Zn2Cu4Sc3 [No. 12] by DFT-r2SCAN → N_3d(EF) of Sc in states/(eV·Sc atom) 0.93, N_3d(EF) of Cu in states/(eV·Cu atom) 0.077, N_3d(EF) of Zn in states/(eV·Zn atom) 0.008
GaMnSr2Se5 [No. 36] by r2SCAN+rVV10 → N_4d(EF) of Sr in states/(eV·Sr atom) 0.089, N_3d(EF) of Mn in states/(eV·Mn atom) 0.71, N_4s(EF) of Ga in states/(eV·Ga atom) 0.013, N_4p(EF) of Ga in states/(eV·Ga atom) 0.027, N_4p(EF) of Se in states/(eV·Se atom) 0.46
V2EuO6 [No. 12] by DFT-r2SCAN → N_5d(EF) of Eu in states/(eV·Eu atom) 0.039, N_4f(EF) of Eu in states/(eV·Eu atom) 1.53, N_3d(EF) of V in states/(eV·V atom) 0.45, N_2p(EF) of O in states/(eV·O atom) 0.034
Hf2TiNi4As4 [Pm] by DFT-r2SCAN → N_5d(EF) of Hf in states/(eV·Hf atom) 0.25, N_3d(EF) of Ti in states/(eV·Ti atom) 0.59, N_3d(EF) of Ni in states/(eV·Ni atom) 0.21, N_4s(EF) of As in states/(eV·As atom) 0.007, N_4p(EF) of As in states/(eV·As atom) 0.075
Sc2HfNi4Ge4 [Immm] by DFT-r2SCAN → N_3d(EF) of Sc in states/(eV·Sc atom) 0.56, N_5d(EF) of Hf in states/(eV·Hf atom) 0.91, N_3d(EF) of Ni in states/(eV·Ni atom) 0.78, N_4s(EF) of Ge in states/(eV·Ge atom) 0.016, N_4p(EF) of Ge in states/(eV·Ge atom) 0.31
LiSrPdAs2 [I-4m2] by DFT-r2SCAN → N_4d(EF) of Sr in states/(eV·Sr atom) 0.16, N_4d(EF) of Pd in states/(eV·Pd atom) 0.32, N_4s(EF) of As in states/(eV·As atom) 0.021, N_4p(EF) of As in states/(eV·As atom) 0.36
ScUPo3 [No. 63] by r2SCAN+rVV10 → N_6d(EF) of U in states/(eV·U atom) 0.064, N_5f(EF) of U in states/(eV·U atom) 0.24, N_3d(EF) of Sc in states/(eV·Sc atom) 0.11, N_6p(EF) of Po in states/(eV·Po atom) 0.022
Zn5CuNi4 [No. 123] by DFT-r2SCAN → N_3d(EF) of Ni in states/(eV·Ni atom) 0.40, N_3d(EF) of Cu in states/(eV·Cu atom) 0.078, N_3d(EF) of Zn in states/(eV·Zn atom) 0.010
Cu3Zn [Pmmn] by DFT-r2SCAN → N_3d(EF) of Cu in states/(eV·Cu atom) 0.078, N_3d(EF) of Zn in states/(eV·Zn atom) 0.007
ZnAl5S8 [F-43m] by DFT-r2SCAN → N_3d(EF) of Zn in states/(eV·Zn atom) 0.003, N_3p(EF) of Al in states/(eV·Al atom) 0.10, N_3p(EF) of S in states/(eV·S atom) 0.047
Al5InCa3Ba2 [No. 187] by DFT-r2SCAN → N_5d(EF) of Ba in states/(eV·Ba atom) 0.46, N_3d(EF) of Ca in states/(eV·Ca atom) 0.37, N_5s(EF) of In in states/(eV·In atom) 0.017, N_5p(EF) of In in states/(eV·In atom) 1.38, N_3p(EF) of Al in states/(eV·Al atom) 0.34
Zr3PdIn4 [P4/mmm] by DFT-r2SCAN → N_4d(EF) of Zr in states/(eV·Zr atom) 0.82, N_4d(EF) of Pd in states/(eV·Pd atom) 0.15, N_5s(EF) of In in states/(eV·In atom) 0.022, N_5p(EF) of In in states/(eV·In atom) 0.17
CrV2Te3Se [Cm] by DFT-r2SCAN → N_3d(EF) of Cr in states/(eV·Cr atom) 0.11, N_3d(EF) of V in states/(eV·V atom) 0.57, N_5s(EF) of Te in states/(eV·Te atom) 0.004, N_5p(EF) of Te in states/(eV·Te atom) 0.096, N_4p(EF) of Se in states/(eV·Se atom) 0.083
Cu2CaBS4 [No. 121] by DFT-r2SCAN → N_3d(EF) of Ca in states/(eV·Ca atom) 0.060, N_3d(EF) of Cu in states/(eV·Cu atom) 0.72, N_2p(EF) of B in states/(eV·B atom) 0.051, N_3p(EF) of S in states/(eV·S atom) 0.52
Th2IrAs2 [P63/mmc] by DFT-r2SCAN → N_6d(EF) of Th in states/(eV·Th atom) 0.94, N_5f(EF) of Th in states/(eV·Th atom) 0.25, N_5d(EF) of Ir in states/(eV·Ir atom) 0.30, N_4s(EF) of As in states/(eV·As atom) 0.005, N_4p(EF) of As in states/(eV·As atom) 0.084
YScNi4 [F-43m] by DFT-r2SCAN → N_4d(EF) of Y in states/(eV·Y atom) 0.31, N_3d(EF) of Sc in states/(eV·Sc atom) 0.47, N_3d(EF) of Ni in states/(eV·Ni atom) 0.38